## Sr8Ga8O19 in Cm
HSE06 results
cell volume: 953.4 Å³
number of atoms in the cell: 70
volume per atom: 13.62 Å³

## tetragonal LaOsSi3 in I4mm
PBE results
volume of the unit cell: 184.6 Å³
number of formula units Z: 2
volume per atom: 18.46 Å³

## orthorhombic TiCr2NbO8 in C222
SOGGA results
volume of the conventional unit cell (24 atoms): 270.2 Å³

## rock-salt TaC in Fm-3m
r2SCAN results
unit cell volume: 88.86 Å³
number of formula units Z: 4
volume per atom: 11.11 Å³

## orthorhombic YB2C3 in Cmmm
r2SCAN results
cell volume V (24 atoms): 244.6 Å³
volume per atom: 10.19 Å³

## cubic Cu2AlSi in Fm-3m
TM results
volume of the unit cell (16 atoms): 204.9 Å³

## tetragonal Sc4ZrLi5 in P4/mmm
HSE12s results
unit-cell volume (Z = 1): 208.2 Å³

## cubic FeAl in Pm-3m
HSE06 results
remark: doubtful: the run may have ended in a false, metastable or unconverged electronic or spin state
unit cell volume (2 atoms): 22.82 Å³

## tetragonal CsAuCl3 perovskite in I4/mmm
HSEsol results
cell volume V: 599.2 Å³
number of atoms in the cell: 20
volume per atom: 29.96 Å³

## trigonal Ga3PAs2 in P3m1
GFN1-xTB (tight binding) results
cell volume (Z = 1): 141.3 Å³
volume per atom: 23.54 Å³

## tetragonal Fe4Ni15Si in P4/mmm
r2SCAN results
volume of the conventional unit cell: 215.4 Å³
number of formula units Z: 1
volume per atom: 10.77 Å³

## orthorhombic CaNbO2N in I2_12_12_1
r2SCAN+rVV10 results
unit cell volume: 245.4 Å³
number of atoms in the cell: 20